Calculated properties

Formula  Space group  Functional  Remark  Result
Cu3Si2Bi3  P1, #1  r2SCAN+rVV10  -  unit cell volume 1740 Å³; number of atoms in the cell 80
La2AgCu  Pmn21  DFT-PBEsol  -  unit cell volume (Z = 2) 204.2 Å³
Li4PoTe  P4/mmm, #123  PET-MAD-S 1.6 (machine-learned potential)  -  unit cell volume (6 atoms) 144.0 Å³
Al3InAs4  P3m1, #156  DFT-r2SCAN  -  unit cell volume 193.6 Å³; number of formula units Z 1; volume per atom 24.20 Å³
MnTiO3 (manganese(II) titanate)  Pnma, #62  rigid-ion Morse (force field)  not the ground state  unit cell volume (20 atoms) 211.1 Å³
ThCl3 (thorium(III) chloride)  P63/m, #176  r2SCAN+rVV10  -  unit cell volume (Z = 2) 208.9 Å³
AlCu2ZrY  P42/mnm, #136  DFT-r2SCAN  -  unit cell volume (Z = 4) 367.8 Å³
Cd2PCl2  P21/c, #14  DFT-PBE  -  unit cell volume (Z = 4) 505.0 Å³
AlIn2As3  P3m1, #156  PET-OMAD-S (machine-learned potential)  -  unit cell volume (6 atoms) 158.3 Å³; volume per atom 26.39 Å³
Cu6AuAl  P-6m2  DFT-r2SCAN  -  unit cell volume (Z = 1) 101.0 Å³; volume per atom 12.62 Å³
Au2Sr  P6/mmm, #191  LAK  -  unit cell volume 81.57 Å³; number of atoms in the cell 3
Ru3Ti2Sb2  R3m, #160  DFT-r2SCAN  -  unit cell volume (hexagonal axes, 21 atoms) 352.6 Å³
In5Rh6Zr  Cmmm, #65  DFT-r2SCAN  -  unit cell volume (24 atoms) 398.4 Å³
ZnSe  P3m1  Stillinger-Weber (force field)  -  unit cell volume 364.4 Å³; number of atoms in the cell 16; volume per atom 22.77 Å³
Li4Sr3Si2  C2/m, #12  DFT-PBEsol  -  unit cell volume (Z = 2) 443.1 Å³; volume per atom 24.62 Å³
Mo7W  Fm-3m, #225  DFT-HSE06  -  unit cell volume 501.3 Å³; number of formula units Z 4